First-principles data

Zr2Nb2Si3 (No. 12) | PET-OMat-S (machine-learned potential) | Voigt–Reuss–Hill shear modulus: 59.78 GPa | Young's modulus E in the Hill approximation: 156.0 GPa | polycrystalline Poisson's ratio ν (Hill average): 0.304 | polycrystalline P-wave velocity: 5.999 km/s | polycrystalline transverse sound velocity: 3.181 km/s | θD from the mean sound velocity: 402.6 K